Computed values

| formula | space group | system | functional | remark | result |
|---|---|---|---|---|---|
| NaCuHgSnS4 | I-4 | - | PBE0 | - | computed electronic band gap 1.98 eV |
| Zn3Al2Te6 | R3 | holes | HSE06+SOC | - | thermoelectric power at 300 K and a carrier density of 1e+18 cm⁻³ 512 uV/K; thermoelectric power at 300 K and a carrier density of 1e+19 cm⁻³ 316 uV/K; thermoelectric power at 300 K and a carrier density of 1e+20 cm⁻³ 134 uV/K; thermoelectric power at 300 K and a carrier density of 1e+21 cm⁻³ 32 uV/K |
| Sr2Sc4As3O2 | I4/mmm | - | r²SCAN | - | L* (CIELAB colour) 52; colour parameter a* -4; color parameter b* -9; CIE 1976 a,b chroma 9 |
| CaAl2O(BO3)2 | R-3c | free carriers (electrons) | r2SCAN+SOC | - | thermoelectric power at 600 K and a carrier density of 1e+18 cm⁻³ -504 uV/K; thermoelectric power at 600 K and a carrier density of 1e+19 cm⁻³ -308 uV/K; thermoelectric power at 600 K and a carrier density of 1e+20 cm⁻³ -129 uV/K |
| RhPtZnIn | Pmmm | - | r²SCAN | - | ΔEf -0.53 eV/atom |
| Ba2PbSbO6 | R-3 | - | r2SCAN+rVV10, from the Fermi surface | - | direction-averaged plasma frequency 2.86 eV |
| Rb2TlPuCl6 | P21/c | - | r2SCAN+rVV10 | - | Pu magnetic moment 4.70 μ_B |
| NaZnZr2F11 | C2/m | - | r²SCAN | - | electron density-of-states effective mass 14 m₀; effective density of states for electrons at T = 300 K 1.4e+21 cm⁻³; energy of the next conduction band above the lowest one 0.30 eV; mh 3.4 m₀; mdh* 10 m₀; effective valence band density of states (300 K) 8.2e+20 cm⁻³ |
| KLaHfTiO6 | F-43m | - | r²SCAN | - | average volume per atom 12.8 Å^3/atom |
| RbK2MoS4 | C2 | - | r2SCAN+rVV10 | - | ΔEf -1.15 eV/atom |
| 3R-silver aluminate | - | holes | PBEsol on HSE06 bands | The mobility isn't shown to be converged with the carriers' mesh of wavevectors; The power factor isn't converged with the carriers' mesh of wavevectors | carrier drift mobility (300 K) 25 cm² V⁻¹ s⁻¹; weighted carrier mobility at 300 K 670 cm² V⁻¹ s⁻¹; diffusion coefficient D at 300 K 0.65 cm²/s; momentum relaxation time at 300 K 18 fs; 300 K effective mass for conductivity calculations 1.3 m₀; total density-of-states effective mass at 300 K 9.0 m₀ |
| MgCuO2 | Cmme | copper-site gold (Au_Cu), 1 out of 8 | r2SCAN+SOC | - | electronic density of states near the Fermi level (within about 0.4 eV) 0.250 states/eV per atom |